r2SCAN+rVV10 run on CaLa5Se6 (C2/m) (remark: metallic, and in good metals electrons carry most of the heat) finished: B/G = 1.97, v_l = 4.46 km s⁻¹, sound velocity v_T (shear mode) = 2.45 km s⁻¹, average sound speed v_avg = 2.74 km s⁻¹, Θ_D = 269 K, minimum lattice thermal conductivity κ_min = 0.57 W/m·K
DFT-r2SCAN run on barium bismuth aluminum oxide (BaBi2Al4O12) (No. 87) finished: B/G = 2.63, v_l = 5.89 km s⁻¹, sound velocity v_T (shear mode) = 2.96 km s⁻¹, average sound speed v_avg = 3.32 km s⁻¹, Θ_D = 433 K, minimum lattice thermal conductivity κ_min = 1.3 W/m·K
DFT-r2SCAN run on calcium platinum germanide (CaPt5Ge2) (No. 71) (remark: metallic, and in good metals electrons carry most of the heat) finished: B/G = 2.68, v_l = 4.24 km s⁻¹, sound velocity v_T (shear mode) = 2.12 km s⁻¹, average sound speed v_avg = 2.37 km s⁻¹, Θ_D = 274 K, minimum lattice thermal conductivity κ_min = 0.71 W/m·K
r2SCAN+rVV10 run on strontium niobium selenide (SrNb3Se6) (No. 193) (remark: metallic, and in good metals electrons carry most of the heat) finished: B/G = 1.66, v_l = 4.30 km s⁻¹, sound velocity v_T (shear mode) = 2.48 km s⁻¹, average sound speed v_avg = 2.76 km s⁻¹, Θ_D = 281 K, minimum lattice thermal conductivity κ_min = 0.61 W/m·K
DFT-r2SCAN run on Si7C (No. 215) finished: B/G = 1.37, v_l = 9.41 km s⁻¹, sound velocity v_T (shear mode) = 5.72 km s⁻¹, average sound speed v_avg = 6.32 km s⁻¹, Θ_D = 728 K, minimum lattice thermal conductivity κ_min = 1.7 W/m·K
DFT-r2SCAN run on W6Mo (R-3) (remark: metallic, and in good metals electrons carry most of the heat) finished: B/G = 2.00, v_l = 5.40 km s⁻¹, sound velocity v_T (shear mode) = 2.96 km s⁻¹, average sound speed v_avg = 3.30 km s⁻¹, Θ_D = 391 K, minimum lattice thermal conductivity κ_min = 1.0 W/m·K
r2SCAN+rVV10 run on Bi4Sb2S9 (No. 15) finished: B/G = 2.98, v_l = 2.60 km s⁻¹, sound velocity v_T (shear mode) = 1.25 km s⁻¹, average sound speed v_avg = 1.40 km s⁻¹, Θ_D = 138 K, minimum lattice thermal conductivity κ_min = 0.31 W/m·K
r2SCAN+rVV10 run on La2CoS (Cmcm) (remark: metallic, and in good metals electrons carry most of the heat) finished: B/G = 1.96, v_l = 4.12 km s⁻¹, sound velocity v_T (shear mode) = 2.27 km s⁻¹, average sound speed v_avg = 2.53 km s⁻¹, Θ_D = 256 K, minimum lattice thermal conductivity κ_min = 0.56 W/m·K
DFT-r2SCAN run on magnesium zinc fluoride (Mg2ZnF6) (No. 58) finished: B/G = 1.87, v_l = 5.75 km s⁻¹, sound velocity v_T (shear mode) = 3.22 km s⁻¹, average sound speed v_avg = 3.58 km s⁻¹, Θ_D = 472 K, minimum lattice thermal conductivity κ_min = 1.3 W/m·K
r2SCAN+rVV10 run on SiTe (No. 5) finished: B/G = 2.75, v_l = 2.73 km s⁻¹, sound velocity v_T (shear mode) = 1.35 km s⁻¹, average sound speed v_avg = 1.52 km s⁻¹, Θ_D = 144 K, minimum lattice thermal conductivity κ_min = 0.31 W/m·K
DFT-r2SCAN run on RbF (Pm-3m) finished: B/G = 2.10, v_l = 3.68 km s⁻¹, sound velocity v_T (shear mode) = 1.98 km s⁻¹, average sound speed v_avg = 2.21 km s⁻¹, Θ_D = 246 K, minimum lattice thermal conductivity κ_min = 0.59 W/m·K; vs experiment: RbF (rock salt, Fm-3m): longitudinal speed of sound 3.416 km/s (295 K, Hill average of single-crystal constants, ultrasonic pulse), transverse speed of sound 1.82 km/s (polycrystal), Debye temperature 215.1 K (single crystal, 295 K, from elastic constants, Hill average of room-temperature elastic constants, ultrasonic pulse)
DFT-r2SCAN run on Cu8K3Te2S4 (No. 12) (remark: metallic, and in good metals electrons carry most of the heat) finished: B/G = 2.09, v_l = 3.75 km s⁻¹, sound velocity v_T (shear mode) = 2.03 km s⁻¹, average sound speed v_avg = 2.26 km s⁻¹, Θ_D = 249 K, minimum lattice thermal conductivity κ_min = 0.59 W/m·K